Calculated properties

Calculations on MgGa2Se2S2 (R-3m) (T/K = 300) with r2SCAN+rVV10 yield a frequency below which heat is carried (50%) of 63 cm-1 and a frequency below which heat is carried (90%) of 108 cm-1. With r2SCAN, we obtain for Ba4CoI2O12 (R-3m) an energy above hull of 48 meV/atom, a cohesive energy of 4.42 eV/atom, a density of 6.52 g/cm³ and a formation energy with spin-orbit coupling of -1.806 eV/atom. Calculations on Cs2CrCl5 (P4/mmm) with r2SCAN+U+rVV10 shifted to the HSE06 gap yield a refractive index at long wavelengths of 1.72, an electronic permittivity of 2.97, a refractive index at 589 nm of 1.77, a birefringence at long wavelengths of 0.007, a birefringence at 589 nm of 0.019 and a Abbe number of 21. Calculations on PrTaO4 (P21/c) with r2SCAN+rVV10 yield a formation energy of -3.51 eV per atom. Calculations on Pd3In2S2 (R-3m) with r2SCAN yield a permittivity at 633 nm (ε1) of 1.2 and a permittivity at 633 nm (ε2) of 11. With r2SCAN+SOC, we obtain for calcite-type GaBO3 (R-3c) a valence spin splitting of 0.00 meV, a valence spin splitting coefficient α of 0.00 eV Å, a conduction spin splitting of 0.00 meV and a conduction spin splitting coefficient α of 0.00 eV Å. With r2SCAN+rVV10, we obtain for Ba3Hf2Se7 (I4/mmm) a nearest neighbours (Hf–Se) of 2.59 Å and a nearest neighbours (Ba–Se) of 3.20 Å. With r2SCAN with HSE06 band edges, we obtain for a P monovacancy in CdZnGe2P4 (I-4) (optimal growth conditions for forming the defect) a formation energy with Fermi level at valence band top (charge -3) of 6.48 eV. Calculations on W(110) on orthorhombic perovskite-structured LaScO3(001) with r2SCAN+rVV10 (remark: this method failed a lab check: a work of adhesion's change between two substrates) yield a work of separation of 2.01 J/m², a work of adhesion (at most twice the metal's surface energy) of 2.01 J/m² and a contact angle of 119 degrees. Calculations on MgCd5S2Te4 (P3m1) (at 3 GPa) with HSE06 yield a volume of 29.7 Å³ per atom. Calculations on Sb3TeSe6 (P21/m) with HSE06 yield a calculated band gap of 0.00 eV. With r2SCAN+rVV10, we obtain for tetragonal NbAs(001) on an orthorhombic RuSb2(101) substrate a shortest distance across of 2.62 Å. Calculations on Zr4BN (Imma) with r2SCAN yield a shear modulus of 63 GPa and a Young's modulus of 163 GPa. Calculations on MoPdPt (Pmmm) with r2SCAN yield a calculated band gap of 0.00 eV. Calculations on a (010)-oriented ZnGa2TeS3 surface (P1) with r2SCAN yield a surface energy of 0.49 J/m². Calculations on ScAlTeO6 (P-31c) with r2SCAN yield a distance to the next valence band of 0.00 eV. Calculations on ZrPdCu4 (F-43m) with r2SCAN yield a shear modulus of 69.0 GPa, a Young's modulus of 182 GPa, a Poisson ratio of 0.32, a density of 9.29 g/cm³, a hydrostatic bulk modulus of 169 GPa and a universal anisotropy index of 0.02. With r2SCAN+rVV10, we obtain for CsPbInSe3 (Cmcm) an energy above hull of 59 meV/atom, a cohesive energy of 3.38 eV/atom, a density of 5.63 g/cm³ and a formation energy with spin-orbit coupling of -0.898 eV/atom. With r2SCAN, we obtain for ZnSc2F8 (C2/m) a quadrupole coupling size (Sc) of 21.4 MHz and a highest NQR line (Sc) of 4.48 MHz. Calculations on TiRu2IrAl2 (Cmmm) with PET-OMat-S (machine-learned potential) yield a shear modulus (Hill average) of 110.4 GPa, a Young's modulus (Hill average) of 282.2 GPa, a Poisson's ratio (Hill average) of 0.278, a longitudinal speed of sound in a polycrystal of 6.049 km/s, a transverse speed of sound in a polycrystal of 3.353 km/s and an elastic Debye temperature of 461.5 K. With r2SCAN+rVV10, we obtain for DyIBr2 (C2/m) an electron mass within layers of 0.81 m_e, an electron density of states mass of 0.92 m_e, an effective density of conduction states at 300 K of 2.2e+19 per cm³, a distance to the next conduction band of 0.37 eV, a hole mass of 1.2 m_e and a hole mass within layers of 1.6 m_e. Calculations on Ba2CoIn (R3m) with HSE06 yield a density of states within about 0.2 eV of the Fermi level of 0.879 states/eV per atom and a mean Fermi velocity of 2.695 10⁵ m/s. With r2SCAN, we obtain for Ba4AgCuO6 (Cmcm) a rms displacement at 298 K (Cu, a) of 0.072 Å, a rms displacement at 298 K (Cu, b) of 0.078 Å, a rms displacement at 298 K (Cu, c) of 0.077 Å, a rms displacement at 298 K (O, a) of 0.087 Å, a rms displacement at 298 K (O, b) of 0.104 Å and a rms displacement at 298 K (O, c) of 0.108 Å. Calculations on Y6Ag2N (P21/c) with r2SCAN yield a bulk modulus of 64 GPa.